Simulation summary

crystal  symmetry  method  Δn  n
LuNaTe2  No. 166  r²SCAN, of the electrons alone, at long wavelengths  0.372  2.577
ScBiN2  No. 166  r²SCAN, of the electrons alone, at long wavelengths  0.032  3.485
Na2HgO2  I4/mmm  HSE06, of the electrons alone, at long wavelengths  0.180  1.787
Tl3NaSe4  No. 124  r²SCAN, of the electrons alone, at long wavelengths  0.482  3.070
CaLiP  No. 194  r²SCAN, of the electrons alone, at long wavelengths  0.277  2.729
Tl2Hg2ZnSe4  C2/c  r²SCAN, of the electrons alone, at long wavelengths  0.241  3.068
K2TeS2  No. 36  r²SCAN, of the electrons alone, at long wavelengths  0.826  2.393
TlGeBrCl2  No. 8  r²SCAN, of the electrons alone, at long wavelengths  0.321  2.264